Li4TiS4 in I-42m was studied in DFT-r2SCAN, where its unit cell volume equals 369.4 Å³ and its number of atoms in the cell equals 18.

Within CHGNet 0.3.0 (machine-learned potential), B3 zinc oxide is found to have a unit cell volume (Z = 4) of 99.25 Å³.

Within MACE-MPA-0 (machine-learned potential), ScGaSi$_{2}$O$_{7}$ in C2, no. 5 is found to have a unit cell volume (22 atoms) of 246.6 Å³ and a volume per atom of 11.21 Å³.

CoNi$_{4}$Ag$_{3}$ intermetallic in Cmmm, no. 65 was studied in HISS (remark: doubtful), where its unit cell volume equals 233.1 Å³, its number of atoms in the cell equals 16 and its volume per atom equals 14.57 Å³.

CaMgO2 in R-3m was studied in r²SCAN+U, where its unit cell volume (hexagonal axes, Z = 3) equals 137.8 Å³.

Within r²SCAN+rVV10, NiMn2TiO6 in R3 is found to have a unit cell volume (hexagonal axes, 30 atoms) of 294.3 Å³.

CdZnSeTe in R3m, no. 160 was studied in DFT (LDA), where its unit cell volume (hexagonal axes) equals 330.5 Å³ and its number of formula units Z equals 3.

LiLuPdGe (lithium lutetium palladium germanide) in F$\bar{4}$3m, no. 216 was studied in MS1, where its unit cell volume equals 258.7 Å³ and its number of formula units Z equals 4.

Sc$_{4}$GaN$_{5}$ (scandium gallium nitride) in R$\bar{3}$m, no. 166 was studied in DFT-PBE, where its unit cell volume (hexagonal axes) equals 334.0 Å³, its number of atoms in the cell equals 30 and its volume per atom equals 11.13 Å³.

Within DFT-PBEsol, half-Heusler ScNiSb is found to have a unit cell volume of 220.0 Å³, a number of atoms in the cell of 12 and a volume per atom of 18.33 Å³.

Within DFT-r2SCAN, CaCu$_{2}$Si$_{2}$ (calcium copper silicide) in I4/mmm, no. 139 is found to have a unit cell volume of 160.4 Å³ and a number of atoms in the cell of 10.

Within DFT-HSE06, Mg$_{2}$Sb$_{2}$O$_{7}$ in C2/m, no. 12 is found to have a unit cell volume (Z = 2) of 301.6 Å³.

MgCNi$_{3}$ in Pm$\bar{3}$m, no. 221 was studied in DFT-PBEsol, where its unit cell volume equals 53.67 Å³ and its number of formula units Z equals 1.

EuI$_{3}$O$_{9}$ in P2$_{1}$/c, no. 14 was studied in DFT-r2SCAN, where its unit cell volume equals 788.3 Å³ and its number of formula units Z equals 4.

Within SevenNet-0 (machine-learned potential), TiNiSb (titanium nickel antimonide) in F$\bar{4}$3m, no. 216 is found to have a unit cell volume of 210.9 Å³ and a number of atoms in the cell of 12.

Within PET-OMAD-S (machine-learned potential), SrBe$_{2}$PAs in I4mm, no. 107 is found to have a unit cell volume of 171.4 Å³ and a number of atoms in the cell of 10.

KBaGeNbO$_{6}$ in F$\bar{4}$3m, no. 216 was studied in DFT-r2SCAN, where its unit cell volume (Z = 4) equals 488.8 Å³.

Cu$_{3}$Ge$_{2}$Nb$_{2}$O$_{12}$ in Pn$\bar{3}$, no. 201 was studied in r²SCAN+U, where its unit cell volume (Z = 2) equals 395.6 Å³ and its volume per atom equals 10.41 Å³.

Within SevenNet-l3i5 (machine-learned potential), LuTeCl in P4/nmm, no. 129 is found to have a unit cell volume (6 atoms) of 147.8 Å³.

Within DFT (LDA), VWO$_{5}$ (vanadium tungsten oxide) in I4mm, no. 107 is found to have a unit cell volume (Z = 2) of 222.5 Å³.

La2Zr2S7 in Fd-3m was studied in DFT-HSE06, where its unit cell volume equals 2174 Å³ and its number of formula units Z equals 8.

Ga$_{2}$BSb$_{3}$ in Imm2, no. 44 was studied in DFT-PBEsol, where its unit cell volume equals 294.0 Å³ and its number of atoms in the cell equals 12.

B2 nickel monoaluminide was studied in PET-OMat-S (machine-learned potential), where its unit cell volume (Z = 1) equals 24.03 Å³ and its volume per atom equals 12.02 Å³.

Al16SnSi7Se8 in I-4 was studied in r²SCANh, where its unit cell volume equals 1519 Å³ and its number of atoms in the cell equals 64.

Within DFT-r2SCAN, PaBeGe (protactinium beryllium germanide) in P6$_{3}$/mmc, no. 194 is found to have a unit cell volume of 107.1 Å³, a number of atoms in the cell of 6 and a volume per atom of 17.85 Å³.

MgZnGe2P4 in I-4 was studied in DFT-HSE06, where its unit cell volume equals 336.4 Å³ and its number of formula units Z equals 2.

Within r²SCAN+rVV10, Ga5As3Se3 in Pmm2 is found to have a unit cell volume (Z = 1) of 260.0 Å³ and a volume per atom of 23.64 Å³.

Within r²SCAN+rVV10, Tl$_{4}$La$_{3}$YS$_{8}$ (thallium lanthanum yttrium sulfide) in R$\bar{3}$m, no. 166 is found to have a unit cell volume (hexagonal axes) of 1347 Å³, a number of formula units Z of 3 and a volume per atom of 28.07 Å³.

Within DFT-PBEsol, LaYAuGe (lanthanum yttrium gold germanide) in Amm2, no. 38 is found to have a unit cell volume (Z = 2) of 199.9 Å³.

TiNb$_{2}$ intermetallic in Cmmm, no. 65 was studied in DFT-PBEsol, where its unit cell volume (Z = 4) equals 205.1 Å³.

Ag$_{2}$AlBSe$_{4}$ in I$\bar{4}$, no. 82 was studied in DFT-r2SCAN, where its unit cell volume (16 atoms) equals 349.6 Å³.

Within DFT-PBEsol, alpha-zirconium in P6$_{3}$/mmc, no. 194 is found to have a unit cell volume (2 atoms) of 44.91 Å³.